We ran r²SCAN on MnGeO₃ ilmenite and found that its calculated band gap is 2.01 eV.
When V vacancy in ZnV2O6 in Pbcn is calculated with r2SCAN with HSE06 band edges, the emission width at 300 K (hole capture at charge -1) is 0.62 eV.
When a vertical CaFI/HfS₂ heterostructure of monolayers is calculated with r2SCAN+rVV10 with HSE06 band edges, the electron barrier from the lower sheet into the upper is 3.09 eV.
When Bi6MgO7(PO4)2 in C2 is calculated with r2SCAN with spin–orbit coupling, the valence spin splitting is 2 meV, the conduction spin splitting is 27 meV and the conduction spin splitting coefficient α is 0.15 eV Å.